DFT results

| Formula | Symmetry | System | Method | Result |
|---|---|---|---|---|
| hexagonal TaRu3 | No. 187 | T = 600 K | r²SCAN | median heat-carrier speed in the most thermally conductive direction 1.8 km s⁻¹; median τ of heat-carrying phonons along the κ_max direction 3.1 ps |
| ScAlSe3 | Pnma | at 600 K | r²SCAN+rVV10 | median phonon group velocity (heat-carrying modes, minimum-κ direction) 1.6 km s⁻¹; κ-weighted median phonon lifetime for transport along the least conductive direction 34 ps |